Simulation summary

According to HSE06 + SOC, electron transport in Zn2NF (zinc nitride fluoride) in Pna21 has a Seebeck coefficient at 600 K (doping 1e+18 per cm³) of -462 μV/K, a Seebeck coefficient at 600 K (doping 1e+19 per cm³) of -268 μV/K and a Seebeck coefficient at 600 K (doping 1e+20 per cm³) of -103 μV/K.
According to DFT-r2SCAN, Au2 Cs1 O1 Rb6 in P1 has an energy of formation of -0.44 eV/atom.
At the r²SCAN + SOC level, mobile holes (h⁺) in Al1 As2 O7 Rb1 in P-1 (remark: The holes are so heavy that they may hop rather than move in bands, which the calculation assumes) shows a highest power factor over relaxation time (300 K) of 7.4 ×10¹⁰ W/(m K² s), a highest power factor over relaxation time (600 K) of 8.6 ×10¹⁰ W/(m K² s) and a highest power factor over relaxation time (900 K) of 8.7 ×10¹⁰ W/(m K² s).
At the SevenNet-0 (machine-learned potential) level, K4 Nb1 O12 Ta3 in Im-3m shows a lowest optical phonon at the zone centre (negative if imaginary) of -112.3 cm⁻¹.
According to DFT-HSE06, Ca1 O8 Si3 Zn1 in P-1 has an electronic permittivity of 2.55, a refractive index of 1.60, a birefringence of 0.025, a reflectance below the gap of 0.053 and an electronic polarisability of 13.7 Å³ per formula unit.
According to r²SCAN+U+rVV10, Bi2NiHfO6 in P21/m has a volume of 12.7 Å³/atom.
According to DFT-r2SCAN, a nanosheet of S3 Se1 Sn1 W1 has a density of states within about 0.2 eV of the Fermi level of 0.276 states/eV per atom.
According to DFT-PBEsol, Cu1 V1 in Pmma has a volume of 12.0 Å³/atom.